With r2SCAN, we obtain for TaSr<sub>2</sub>Li<sub>3</sub>N<sub>4</sub> (Pnnm, orthorhombic) (at 300 K) an upper cut-off frequency enclosing 50% of the integrated spectral thermal conductivity κ(ω) for 100 nm grains of 54 cm^-1 and an upper cut-off frequency enclosing 90% of the integrated spectral thermal conductivity κ(ω) for 100 nm grains of 163 cm^-1.
Calculations on HfHo<sub>2</sub>S<sub>5</sub> (Pnma, orthorhombic) (at 600 K) with r2SCAN yield an upper cut-off frequency enclosing 50% of the integrated spectral thermal conductivity κ(ω) for 100 nm grains of 49 cm^-1 and an upper cut-off frequency enclosing 90% of the integrated spectral thermal conductivity κ(ω) for 100 nm grains of 126 cm^-1.
Calculations on Ba3Hf2O5S2 (I4/mmm) (at 300 K) with r2SCAN yield an upper cut-off frequency enclosing 50% of the integrated spectral thermal conductivity κ(ω) for 100 nm grains of 95 cm^-1 and an upper cut-off frequency enclosing 90% of the integrated spectral thermal conductivity κ(ω) for 100 nm grains of 276 cm^-1.
Calculations on AgGaTe2 (P-4m2) (at 300 K) with r²SCAN+rVV10 yield an upper cut-off frequency enclosing 50% of the integrated spectral thermal conductivity κ(ω) for 100 nm grains of 43 cm^-1 and an upper cut-off frequency enclosing 90% of the integrated spectral thermal conductivity κ(ω) for 100 nm grains of 89 cm^-1.
With r²SCAN+rVV10, we obtain for HgMg<sub>3</sub>Se<sub>4</sub> (Pmn2<sub>1</sub>, orthorhombic) (at 300 K) an upper cut-off frequency enclosing 50% of the integrated spectral thermal conductivity κ(ω) for 100 nm grains of 63 cm^-1 and an upper cut-off frequency enclosing 90% of the integrated spectral thermal conductivity κ(ω) for 100 nm grains of 109 cm^-1.